Calculated properties

Task: estimate the r2SCAN+rVV10 result for C4H12Cl4FeP in P63mc.
Answer: hull distance 0.0 meV/atom, E<sub>coh</sub> 3.81 eV atom⁻¹ and mass per unit volume 1.64 g/cm3

Q: What does DFT (r2SCAN) give for LaAgNb2O7 in I-4m2?
A: The hull distance is 54 meV/atom, the E<sub>coh</sub> is 6.36 eV atom⁻¹ and the mass per unit volume is 5.58 g/cm3.

Task: estimate the r2SCAN+rVV10 result for KTl2BrF2 in P21/m.
Answer: hull distance 28 meV/atom, E<sub>coh</sub> 3.39 eV atom⁻¹, mass per unit volume 6.20 g/cm3 and formation energy with SOC -1.857 eV atom⁻¹

Task: estimate the r2SCAN+U+rVV10 result for RbCoFe2Br8 in P1.
Answer: hull distance 79 meV/atom and mass per unit volume 4.01 g/cm3

Task: estimate the DFT (r2SCAN) result for orthorhombic Na<sub>5</sub>AuO<sub>5</sub>C in No. 25.
Answer: hull distance 32 meV/atom, E<sub>coh</sub> 4.06 eV atom⁻¹, mass per unit volume 3.64 g/cm3 and formation energy with SOC -1.507 eV atom⁻¹

Q: What does DFT (r2SCAN) give for Li4PdPuO6 in C2?
A: The hull distance is 78 meV/atom, the E<sub>coh</sub> is 4.63 eV atom⁻¹, the mass per unit volume is 6.48 g/cm3 and the formation energy with SOC is -2.089 eV atom⁻¹.

Measurements on MnF2 (tetragonal, P42/mnm) find a density of 3980 kg/m³ (298 K).
Task: estimate the r2SCAN+U result for cotunnite-type manganese(II) fluoride.
Answer: hull distance 57 meV/atom and mass per unit volume 4.78 g/cm3

Q: What does r2SCAN+U give for triclinic ZnCoO<sub>5</sub>P in No. 2?
A: The hull distance is 49 meV/atom and the mass per unit volume is 4.55 g/cm3.

Task: estimate the r2SCAN+rVV10 result for W3(PO4)2(P2O7)3 in P-3c1.
Answer: hull distance 108 meV/atom, E<sub>coh</sub> 5.57 eV atom⁻¹, mass per unit volume 3.91 g/cm3 and formation energy with SOC -2.159 eV atom⁻¹

Task: estimate the DFT (r2SCAN) result for Tl3PuF7 in Cm.
Answer: hull distance 10 meV/atom, E<sub>coh</sub> 4.25 eV atom⁻¹, mass per unit volume 7.40 g/cm3 and formation energy with SOC -2.791 eV atom⁻¹

Task: estimate the DFT (r2SCAN) result for YCoS3 in Pnma.
Answer: hull distance 69 meV/atom, E<sub>coh</sub> 4.94 eV atom⁻¹ and mass per unit volume 4.77 g/cm3

Experimentally, SrSnO3 (orthorhombic, Pnma) has a density of 6.56 g/cm³ (powder, X-ray density).
Q: What does DFT (r2SCAN) give for SrSnO3 in C2/c?
A: The hull distance is 116 meV/atom, the E<sub>coh</sub> is 5.08 eV atom⁻¹, the mass per unit volume is 5.55 g/cm3 and the formation energy with SOC is -2.361 eV atom⁻¹.

Q: What does r2SCAN+rVV10 give for monoclinic rubidium potassium ruthenium bromide RbKRuBr<sub>6</sub> in No. 5?
A: The hull distance is 112 meV/atom, the E<sub>coh</sub> is 2.96 eV atom⁻¹ and the mass per unit volume is 3.54 g/cm3.

Task: estimate the DFT (r2SCAN) result for orthorhombic BiSeO<sub>3</sub>Br in No. 19.
Answer: hull distance 0.0 meV/atom, E<sub>coh</sub> 3.46 eV atom⁻¹, mass per unit volume 5.90 g/cm3 and formation energy with SOC -0.933 eV atom⁻¹

Task: estimate the r2SCAN+rVV10 result for Pb4BiO4(PO4) in P-1.
Answer: hull distance 0.0 meV/atom, E<sub>coh</sub> 4.64 eV atom⁻¹, mass per unit volume 8.58 g/cm3 and formation energy with SOC -1.583 eV atom⁻¹

Q: What does DFT (r2SCAN) give for orthorhombic rubidium lithium copper fluoride RbLiCuF<sub>6</sub> in No. 74?
A: The hull distance is 58 meV/atom, the E<sub>coh</sub> is 3.42 eV atom⁻¹ and the mass per unit volume is 3.63 g/cm3.